[revTPSS] Hf3Os2AuHg (Cmmm): unit cell volume (Z = 4) = 501.5 Å³, volume per atom = 17.91 Å³
[DFT (r2SCAN)] Na2(BF4)(BH4) (C2): unit cell volume = 500.6 Å³, number of atoms in the cell = 48
[revPBE+D3(BJ)] Sb2AsNF (C2/m): unit cell volume (Z = 4) = 378.7 Å³
[DFT (PBEsol)] SnGe (P-3m1): unit cell volume = 114.7 Å³, number of formula units Z = 2
[DFT (PBE)] Mg4Cr3B5 (C2/m): unit cell volume (24 atoms) = 339.8 Å³
[r²SCAN+SOC] TiAu3 (I4/mmm): unit cell volume (Z = 2) = 134.6 Å³
[DFT (PBEsol)] ScYN2 (Pmmn): unit cell volume = 102.0 Å³, number of formula units Z = 2
[DFT (r2SCAN)] Pb4Cd2Se5Te (P-3m1): unit cell volume = 336.7 Å³, number of formula units Z = 1
[r²SCAN+U] Am2TiVO6 (C2/m): unit cell volume (Z = 2) = 237.4 Å³, volume per atom = 11.87 Å³
[optB88-vdW] LiAgZnBr4 (I-4): unit cell volume (14 atoms) = 395.0 Å³
[DFT (r2SCAN)] KCo4InAs4 (P4/mmm): unit cell volume (Z = 1) = 187.7 Å³
[DFT (r2SCAN)] SnZn3O4 (Cm): unit cell volume (32 atoms) = 424.6 Å³
[DFT (r2SCAN)] NaGe2N3 (Cm): unit cell volume = 585.1 Å³, number of atoms in the cell = 48
[MEAM (force field)] face-centered cubic Co: unit cell volume (4 atoms) = 44.23 Å³, volume per atom = 11.06 Å³
[DFT (PBEsol)] CaHfAg2Sn4 (P4/mmm): unit cell volume = 175.5 Å³, number of formula units Z = 1
[r²SCAN+rVV10] wurtzite-derived BeSiN2: unit cell volume (Z = 4) = 133.1 Å³, volume per atom = 8.320 Å³
[CHGNet 0.3.0 (machine-learned potential)] Sn2ZnN (P63/mmc): unit cell volume = 147.2 Å³, number of atoms in the cell = 8
[DFT (r2SCAN)] CoMnS2 (Pmn21): unit cell volume = 155.8 Å³, number of formula units Z = 2
[r²SCAN+rVV10] CaZnI (P-3m1): unit cell volume = 184.0 Å³, number of atoms in the cell = 6, volume per atom = 30.66 Å³
[r²SCANh] Ca2MgMoO6 (R3): unit cell volume (hexagonal axes, Z = 3) = 369.9 Å³
[DFT (PBEsol)] Pd2CuIn (P-6m2): unit cell volume (4 atoms) = 62.27 Å³
[DFT (r2SCAN)] LuCuZnAs2 (Pnma): unit cell volume = 372.2 Å³, number of atoms in the cell = 20
[DFT (r2SCAN)] Sc5Ag3 (P4/mmm): unit cell volume = 169.6 Å³, number of formula units Z = 1
[DFT (PBEsol)] CsCl-type MnPd (remark: not the ground state): unit cell volume = 28.99 Å³, number of formula units Z = 1